Simulation summary

- orthorhombic MnYbSi (Pnma): r²SCAN K0 68 GPa